Formula & Space group & Case & Functional & Remark & Defect formation energy at mid-gap [eV] \\
\hline
tetragonal BaTiO3 & P4mm & Zr on Ba's site, in the growth that favours it most & r²SCAN with HSE06 band edges & further charges may be stable; By its imaginary polar vibration the perfect crystal would distort at 0 K, and these numbers are for the undistorted form & -1.73 \\
Sr₃SbBO₃ & P6₃/mmc & point defect C(Sb), at the chemical potential limit most favorable to the defect & r²SCAN with HSE06 band edges & - & 4.19 \\
PbC12N4H10Br2 & P-1 & P on N's site, site 2i at 0.49 0.56 0.47, in equilibrium with the phases into which the crystal would decompose & r²SCAN+rVV10 with HSE06 band edges & - & 1.38 \\
Mg₂HgS₃ & Fdd2 & point defect Fe(Mg), under growth conditions most conducive to the defect, on the 8a site at (0, 0, 0) & r²SCAN with HSE06 band edges & - & 0.09 \\
KGeH₃ (potassium germyl) & P2₁/m & point defect As(Ge), in equilibrium with the host's decomposition products & r²SCAN with HSE06 band edges & - & 1.19 \\
chalcopyrite zinc tin antimonide & - & point defect O(Sb), at the chemical potential limit most favorable to the defect & r²SCAN+rVV10 with HSE06 band edges & - & 2.03 \\
Hf2(CN2)N2 & P-3m1 & interstitial Hf, in equilibrium with the phases into which the crystal would decompose & r²SCAN with HSE06 band edges & - & 6.88 \\
Nb₃Sb₂Te₅ & I4̄3m & point defect V(Sb), at the chemical potential limit most favorable to the defect & r²SCAN with HSE06 band edges & - & 2.07 \\
Cu₂CdSnTe₃S & Cm & point defect V(S), at the chemical potential limit most favorable to the defect & r²SCAN+rVV10 with HSE06 band edges & further charges may be stable & 1.39 \\
CdGa₄P₄S & R3m & point defect Co(Ga), under growth conditions most conducive to the defect, on the 3a site at (0, 0, 0.2) & r²SCAN with HSE06 band edges & further charges may be stable & 0.97 \\
RbLiMoO₄ (rubidium lithium molybdate) & Cc & point defect V(Rb), at the chemical potential limit most favorable to the defect & r²SCAN with HSE06 band edges & further charges may be stable & 0.74 \\
Sr6YAl(BO3)6 & R-3 & Si on B's site, in the growth that favours it most & r²SCAN with HSE06 band edges & - & 0.80 \\
SrZn₂As₂ & P3̄m1 & point defect Znᵢ, at the chemical potential limit most favorable to the defect & r²SCAN with HSE06 band edges & - & 2.19 \\
BaLa₂PtO₅ & P4/mbm & point defect Zr(La), at the chemical potential limit most favorable to the defect & r²SCAN with HSE06 band edges & further charges may be stable & 2.70 \\
ZnBe₃Te₄ & P4̄3m & point defect Be(Zn), at the chemical potential limit most favorable to the defect & r²SCAN with HSE06 band edges & Its formation energy is below zero at every Fermi level, so either the crystal takes up this defect in bulk, or a competing phase that would limit it isn't listed & -0.12 \\
Y3ScO6 & Cmc21 & interstitial O, in the growth that favours it most & r²SCAN with HSE06 band edges & - & 0.64 \\
GaAl3Sb4 & P-43m & Ga on Al's site, in the growth that favours it most & r²SCAN+rVV10 with HSE06 band edges & - & -0.02 \\
MgGa2SiN4 & I-42m & Ga vacancy, in the growth that favours it most & r²SCAN with HSE06 band edges & - & 6.94 \\
Ba₂OSe & Pmn2₁ & point defect N(O), at the chemical potential limit most favorable to the defect & r²SCAN+rVV10 with HSE06 band edges & further charges may be stable & 1.10 \\
Ho₂Si₄CN₆ & P2₁/c & point defect Hᵢ, at the chemical potential limit most favorable to the defect & r²SCAN with HSE06 band edges & - & 1.34 \\
Cs₃Y(PO₄)₂ & P2₁ & point defect Tm(Y), under growth conditions most conducive to the defect, on the 2a site at (0.16, 0.15, 0.66) & r²SCAN with HSE06 band edges & - & -0.01 \\
Hf₂Pd₂AlSb & I4̄2d & point defect Sn(Sb), at the chemical potential limit most favorable to the defect & r²SCAN with HSE06 band edges & - & 0.42 \\
MgCN₂ (magnesium cyanamide) & P6₃/mmc & point defect Zn(Mg), at the chemical potential limit most favorable to the defect & r²SCAN with HSE06 band edges & - & 1.75 \\
orthorhombic LaGaO3 & Pnma & interstitial O, in the growth that favours it most & r²SCAN with HSE06 band edges & further charges may be stable & 3.09 \\
PdSeO₃ (palladium selenite) & C2/m & point defect V(Pd), in equilibrium with the host's decomposition products & r²SCAN+rVV10 with HSE06 band edges & - & 2.31 \\
SiS2 & P21/c & Si vacancy, in the growth that favours it most & r²SCAN+rVV10 with HSE06 band edges & further charges may be stable & 2.03 \\
CuGa3As2Se2 & P-4m2 & Mg on Cu's site, in the growth that favours it most & r²SCAN with HSE06 band edges & - & 0.28 \\
half-Heusler VRuSb & - & point defect Vac(Ru), at the chemical potential limit most favorable to the defect & r²SCAN with HSE06 band edges & further charges may be stable & 2.00 \\
BiMg₂O₂(PO₄) & Pnma & point defect Li(Mg), 4c position, (x, y, z) = (0.41, 0.25, 0.8), growth chemical potentials minimizing the defect's E_form & r²SCAN with HSE06 band edges & further charges may be stable & 0.36 \\
BiSb₃Te₆ & Cm & point defect Teᵢ, at the chemical potential limit most favorable to the defect & r²SCAN+rVV10 with HSE06 band edges & - & 2.53 \\
IrPTe & Pbca & O on P's site, in the growth that favours it most & r²SCAN with HSE06 band edges & - & 2.74 \\
MgZn7Se8 & F-43m & Zr on Mg's site, in the growth that favours it most & r²SCAN with HSE06 band edges & further charges may be stable & 1.16 \\